Computed values

| Crystal | Symmetry | System | Method | Remark | net moment change [μ_B] |
|---|---|---|---|---|---|
| cordierite (Mg2Al4Si5O18) | - | V(Si)[0] center, 4a position, fractional coordinates 0, 0, 0.25, silicon-rich environment | r2SCAN | - | 0.0 |
| Y2VO5 | #15 | Vac(O)[0] center, 8f position, fractional coordinates 0.19, 0.16, 0.67, oxygen-rich environment | r²SCAN+U | - | 2 |
| Ba3CrO6 | #36 | V(Cr)[0] center, Cr-rich regime | r2SCAN | - | 0.0 |
| spinel ZnFe2O4 | Fd-3m | neutral Zn vacancy, Zn-rich | r²SCAN+U | - | 2 |
| barium manganate(V) (Ba3Mn2O8) | #166 | V(O)[0] center, Wyckoff 6c, x = 0, y = 0, z = 0.33, oxygen-rich | r²SCAN+U | - | 2 |
| ordered Hf0.5Zr0.5O2 | #4 | V(Zr)[0] center, Zr-rich regime | r2SCAN | - | 0.0 |
| Co5GaAl2B2 | #127 | V(Al)[0] center, Al-rich regime | r2SCAN | ends as Ga on Al's site beside a vacancy of Ga | 0.0 |
| SrGeTeO6 | #149 | V(Ge)[0] center, Ge-rich regime | r2SCAN | - | 0.0 |
| β-zirconium nitride chloride | - | V(Zr)[0] center, Zr-rich regime | r²SCAN+rVV10 | - | 0.0 |
| SrV13O18 | #1 | Vac(V)[0] center, 1a position, fractional coordinates 0.92, 0.81, 0.49, vanadium-rich environment | r²SCAN+U | - | 1 |
| Sr3ZnCoO6 | #15 | V(O)[0] center, 8f position, fractional coordinates 0.07, 0.34, 0.04, oxygen-rich environment | r²SCAN+U | - | 2 |
| cubic indium germanate | - | V(Ge)[0] center, Ge-rich regime | r2SCAN | - | 0.0 |
| La3Mn2Sb3O14 | #166 | V(La)[0] center, La-rich regime | r²SCAN+U | - | 3 |
| Ba2FeWO6 | Immm | neutral Ba vacancy, Ba-rich | r²SCAN+U | - | 2 |
| kutnohorite CaMn(CO3)2 | - | V(Mn)[0] center, Mn-rich regime | r²SCAN+U | - | 3 |
| vanadium dioxide(M2) | - | Vac(O)[0] center, 4i site at (0.1, 0, 0.8), O-rich conditions | r²SCAN+U | - | 2 |
| rutile manganese dioxide | - | V(O)[0] center, O-rich regime | r²SCAN+U | - | 0.0 |
| RbLaSiS4 | #62 | V(Si)[0] center, Si-rich regime | r²SCAN+rVV10 | - | 0.0 |